Simulation summary

Within r2SCAN+rVV10, tetragonal LiIn₂AsSe₂ (I4̄m2) is found to have a volume of the conventional unit cell of 318.5 Å³, a number of atoms in the cell of 12 and a volume per atom of 26.54 Å³. trigonal Bi₁₄SnTcAs₈S₁₂ (P3m1) was studied in r²SCAN, where its cell volume (Z = 1) equals 965.9 Å³ and its volume per atom equals 26.83 Å³. Within r²SCAN, monoclinic Sr-Ca-Ga compound Sr₃Ca₇Ga₄ (C2/m) is found to have a unit cell volume of 943.3 Å³, a number of formula units Z of 2 and a volume per atom of 33.69 Å³. Within r2SCAN+rVV10, monoclinic thallium gallium chloride TlGa₃Cl₈ (C2/m) is found to have a unit-cell volume (24 atoms) of 699.4 Å³ and a volume per atom of 29.14 Å³. Within HSE, monoclinic Mg-Zr-Pd-Pt compound Mg₄Zr₄Pd₇Pt (Cm) is found to have a unit cell volume (32 atoms) of 570.7 Å³. Within r²SCAN, tetragonal lithium nitride LiN (I4̄m2) is found to have a volume of the unit cell of 71.60 Å³ and a number of formula units Z of 4. Within BEEF-vdW, orthorhombic copper silver oxide CuAgO (Cmcm) is found to have a volume of the unit cell of 179.1 Å³, a number of atoms in the cell of 12 and a volume per atom of 14.93 Å³. Within r2SCAN+rVV10, K2BaSiTe4 (I-42m) is found to have a conventional cell volume of 573.0 Å³, a number of atoms in the cell of 16 and a volume per atom of 35.81 Å³. Within r²SCAN, PbGeSi6C6Sn2 (Pm) is found to have a volume of the unit cell (Z = 1) of 239.2 Å³. orthorhombic Ta-W compound TaW (Cmmm) was studied in BLYP, where its conventional cell volume (4 atoms) equals 70.24 Å³ and its volume per atom equals 17.56 Å³. Within r²SCAN, orthorhombic La-Pd-Cd compound La₃Pd₄Cd₄ (Immm) is found to have a unit-cell volume of 508.4 Å³ and a number of atoms in the cell of 22. hcp gold was studied in r²SCAN, where its unit-cell volume equals 35.20 Å³ and its number of atoms in the cell equals 2. Within PBE+U, tetragonal barium manganese phosphide BaMn₂P₂ (I4/mmm) is found to have a volume of the conventional unit cell (10 atoms) of 230.3 Å³ and a volume per atom of 23.03 Å³. tetragonal Zr₄O₅N₂ (I4cm) was studied in r²SCAN, where its unit cell volume (Z = 8) equals 1052 Å³ and its volume per atom equals 11.95 Å³. SrMnO3 (Pm-3m) was studied in HSE, where its cell volume V (5 atoms) equals 54.00 Å³. tetragonal Ba-Ag-Cd-Al compound Ba₂AgCd₄Al₃ (P4̄m2) was studied in BEEF-vdW, where its volume of the unit cell (Z = 1) equals 272.3 Å³.